Calculated properties

With MACE-MPA-0 (machine-learned potential), we obtain for MoNi5 (Cmmm, No. 65) a cell volume of 139.4 Å³ and a number of atoms in the cell of 12.
Calculations on AsN4Pa3 (R-3m, No. 166) with DFT-r2SCAN yield a unit-cell volume (hexagonal axes, 24 atoms) of 388.3 Å³.
With DFT-r2SCAN, we obtain for LaPb4Ru4Si4Y3 (Cm, No. 8) a volume of the unit cell (Z = 2) of 681.4 Å³.
With DFT-r2SCAN, we obtain for AuPt2Sr5 (I4/mcm, No. 140) a volume of the conventional unit cell (Z = 4) of 1002 Å³ and a volume per atom of 31.31 Å³.